DFT results

Within DFT (r2SCAN), Sc₂Ir₁₂P₇ (space group P6̄) is found to have a minimum iridium–phosphorus bond distance d_min of 2.24 Å, a minimum scandium–iridium bond distance d_min of 2.94 Å and a minimum scandium–phosphorus bond distance d_min of 2.94 Å.
RbK₂Bi (space group P6̄m2) was studied in r2SCAN+rVV10, where its mean atoms-in-molecules (AIM) basin volume for Rb equals 36.1 Å³, its mean atoms-in-molecules (AIM) basin volume for K equals 28.9 Å³ and its mean atoms-in-molecules (AIM) basin volume for Bi equals 87.5 Å³.
Within DFT (r2SCAN), NiGe (space group P4/nmm) (remark: without LO-TO splitting) is found to have a highest-frequency Γ mode without LO–TO splitting of 287 1/cm.
C₂₆H₃₀N₈O₆S₂ (space group P1̄) was studied in r2SCAN+rVV10 shifted to the HSE06 gap, where its 589 nm refractive index along an indicatrix axis inclined at 14° to b equals 1.64, its real part of the refractive index at 589 nm with the electric field 27° off the a axis equals 1.83 and its refractive index at 27° from [001] at a wavelength of 589 nm equals 2.23.
Within DFT (r2SCAN), Sc₂CoRu (space group P4/mmm) is found to have a minimum scandium–cobalt bond distance d_min of 2.75 Å and a minimum scandium–ruthenium bond distance d_min of 2.75 Å.
Within DFT (r2SCAN), AcAg2F6 (space group C2/m) is found to have a volume per atom of 15.7 Å³ per atom.
Within r2SCAN + SOC, Li(O2)4 (space group R-3m) is found to have a magnetocrystalline anisotropy constant of -0.31 MJ/m³, a magnetocrystalline anisotropy energy of -0.025 meV per magnetic atom and a net spin magnetization of 0.33 T.
ordered Mg₀.₂₅Zn₀.₇₅O (space group R3̄m) (at 2 GPa) was studied in DFT (PBEsol), where its lowest ω_opt(Γ) (< 0 if imaginary) equals 100.6 1/cm, its mean phonon thermal conductivity κph at a temperature of 300 K equals 6.959 W/m·K, its 300 K lattice thermal conductivity (LTC) transverse to the c axis equals 7.616 W/m·K, its c-axis component of the lattice thermal conductivity tensor at 300 K equals 5.644 W/m·K and its directionally averaged lattice thermal conductivity at 300 K without isotope scattering equals 7.070 W/m·K.
C16H16BeN2O3 (space group P-1) was studied in hybrid DFT (HSE06), where its calculated Eg^dir equals 3.22 eV and its calculated band gap including spin-orbit coupling equals 3.20 eV.
Within r2SCAN+U, Sr₂FeAs₂O₆ (space group C2/m) is found to have an energy above hull (E_hull) of 157 meV/atom and a density of 5.04 g/cm³.
The (112̄0) surface of Ba₃YScS₆ (space group R3̄c) (top layer 2 Ba, then 2 S, from the bulk band edges) was studied in r2SCAN+rVV10, where its CBM depth below vacuum equals 1.91 eV.
Ag₂NiO₃ (space group P3̄m1) was studied in r2SCAN+U, where its intraband plasma frequency equals 3.88 eV, its Fermi-surface rms average of vF equals 4.17 ×10⁵ m/s, its λ × ρ0 equals 14.2 ×10⁻¹⁶ Ω m², its smallest intraband plasma frequency equals 3.78 eV, its ωp,max equals 4.06 eV and its ρ0λ along the best axis equals 13.6 ×10⁻¹⁶ Ω m².
Within DFT (r2SCAN), the (101) surface of YRu4Sn6 (space group I-42m) (ending in Ru over Sn) is found to have a surface energy averaged over both terminations of 1.53 J m-2 and an average tensile surface stress (τ11 + τ22)/2 of 0.1 N/m.
Within rev-vdW-DF2, Ba2ZnCuAl6 (space group R-3m) (remark: doubtful: it includes the strain energy of another functional's geometry) is found to have a formation energy per atom of -0.13 eV atom⁻¹.
Within DFT (r2SCAN), Sr₅CaAu₆ (space group Immm) is found to have an Im ε_inter at ħω = 0.5 eV of 12, an Im ε_inter at ħω = 0.75 eV of 5.5, an Im ε_inter at ħω = 1 eV of 4.5, an Im ε_inter at ħω = 1.25 eV of 4.6, an Im ε_inter at ħω = 1.5 eV of 4.6 and an Im ε_inter at ħω = 2 eV of 4.1.
Cr₂W₃O₁₂ (space group R3̄) was studied in hybrid DFT (HSE06), where its calculated energy gap equals 4.73 eV.
AgGeIrO₆ (space group C2/c) was studied in DFT (r2SCAN), where its max. atomic-sphere spin moment ms equals 0.83 μ_B.
A vacancy–fluorine defect pair (v_O–F_O) in cubic Sc₂O₃ was studied in hybrid DFT (HSE06), where its defect magnetic moment μ in the q = +3 state equals 0 μ_B, its defect magnetic moment μ in the q = +2 state equals 1 μ_B, its defect magnetic moment μ in the q = +1 state equals 0 μ_B, its defect magnetic moment μ in the q = 0 state equals 1 μ_B, its defect magnetic moment μ in the q = -1 state equals 0 μ_B and its defect magnetic moment μ in the q = -3 state equals 0 μ_B.
γ-MoC (space group P6̄m2) was studied in DFT (r2SCAN), where its formation energy per atom equals -0.16 eV atom⁻¹. When it is measured, the formation enthalpy is -8.4 kJ/mol, or -0.0435 eV/atom (simple hexagonal, 298 K).
Within r2SCAN+rVV10, C₁₅H₁₀Br₂ClHgN₃O (space group P1̄) is found to have an EFG tensor eigenvalue Vzz for O of -15.4 ×10²¹ V/m², an abs(CQ) for O of 9.51 MHz, a maximum oxygen nuclear quadrupole resonance (NQR) frequency of 2.84 MHz, an EFG tensor eigenvalue Vzz for Cl of 34.6 ×10²¹ V/m² and a Cl-site field-gradient asymmetry parameter of 0.11.
Within DFT (r2SCAN), Ba₂Ca₃Ag₂ (space group C2/m) (remark: metallic, and in good metals electrons carry most of the heat) is found to have a ratio of bulk to shear moduli (K/G) of 2.31, a longitudinal wave velocity of 2.83 km s⁻¹, a transverse sound velocity of 1.48 km s⁻¹, an average speed of sound of 1.66 km s⁻¹, a Debye temperature of 146 K and a minimum phonon thermal conductivity of 0.28 W/m·K.
Within r2SCAN+rVV10, Na2Ca3PaTe6 (space group C2/m) is found to have a band center ε_5p − E_VBM of occupied Te states of -2.28 eV.
Within r2SCAN + SOC, CB electrons in Tl₂HgGeTe₄ (space group I4̄2m) (remark: The undoped crystal's own electrons and holes change the coefficient by 10 μV/K or more up to 10¹⁸ per cm³ at 300 K, up to 10¹⁹ at 600 K and up to 10²⁰ at 900 K, and the second set's often at heavier doping and lower temperature too. Those values hang on the gap, and on giving electrons and holes the same relaxation time. r2SCAN usually makes a gap too narrow. HSE06 gives these bands a gap of 0.32 eV) is found to have a thermoelectric power at 600 K and a carrier density of 1e+18 cm⁻³ of -144 μV K⁻¹, a thermoelectric power at 600 K and a carrier density of 1e+19 cm⁻³ of -184 μV K⁻¹, a thermoelectric power at 600 K and a carrier density of 1e+20 cm⁻³ of -125 μV K⁻¹ and a thermoelectric power at 600 K and a carrier density of 1e+21 cm⁻³ of -59 μV K⁻¹.
Within DFT (r2SCAN), MgSeO₄ (space group Pnma) is found to have a maximum phonon wavenumber of 991 1/cm, a maximum ωLO(Γ) of 991 1/cm, a phonon band centre of 421 1/cm, an equivalent Debye temperature for the first phonon frequency moment of 808 K, a maximum phonon gap width Δω_max of 230 1/cm and a zero-point energy correction of 78.3 meV/atom.